Fe4RuIrAl6 [I4/mmm]
functional: HSE06
remark: doubtful
cell volume V: 317.5 Å³
number of formula units Z: 2
volume per atom: 13.23 Å³

As2 Mg4 Te1 [P-6m2, #187]
functional: r2SCAN
cell volume V: 207.5 Å³
number of formula units Z: 1